crystal & symmetry & functional & result \\
\hline
La2PtGa5 & Cmcm & r2SCAN & resistivity times mean free path along worst axis 37.6 ×10⁻¹⁶ Ω m² \\
CePdZn & Pnma & r2SCAN & resistivity times mean free path along worst axis 25.8 ×10⁻¹⁶ Ω m²; spin polarisation of current -13 % \\
Ca3Au3Al8 & C2/m & r2SCAN & resistivity times mean free path along worst axis 29.2 ×10⁻¹⁶ Ω m² \\
ScIrPtZn & Pmmm & r2SCAN & resistivity times mean free path along worst axis 26.1 ×10⁻¹⁶ Ω m² \\
Y2Rh3Pt & R-3m & r2SCAN & resistivity times mean free path along worst axis 15.5 ×10⁻¹⁶ Ω m² \\
CaLaPdSn2 & C2/m & r2SCAN & resistivity times mean free path along worst axis 39.6 ×10⁻¹⁶ Ω m² \\
YIrAl2 & Cmcm & r2SCAN & resistivity times mean free path along worst axis 18.1 ×10⁻¹⁶ Ω m² \\
InSn3 & I4/mmm & r2SCAN & resistivity times mean free path along worst axis 7.60 ×10⁻¹⁶ Ω m² \\
Li2Ag4InGa & P4/mmm & r2SCAN & resistivity times mean free path along worst axis 11.3 ×10⁻¹⁶ Ω m² \\
Rh3AgZn4 & P4/mmm & r2SCAN & resistivity times mean free path along worst axis 21.5 ×10⁻¹⁶ Ω m² \\
Sc5Mg2Pd2Au & P4/mbm & r2SCAN & resistivity times mean free path along worst axis 28.1 ×10⁻¹⁶ Ω m² \\
PtAg6Au8 & R-3 & r2SCAN & resistivity times mean free path along worst axis 16.6 ×10⁻¹⁶ Ω m² \\
Y6ON5 & C2/m & r2SCAN & resistivity times mean free path along worst axis 27.7 ×10⁻¹⁶ Ω m² \\
Y2IrPt3Si4 & P-4m2 & r2SCAN & resistivity times mean free path along worst axis 21.0 ×10⁻¹⁶ Ω m² \\
Ta2Ga5 & P4/mbm & r2SCAN & resistivity times mean free path along worst axis 20.9 ×10⁻¹⁶ Ω m² \\
ScZn2 & P63/mmc & r2SCAN & resistivity times mean free path along worst axis 17.9 ×10⁻¹⁶ Ω m² \\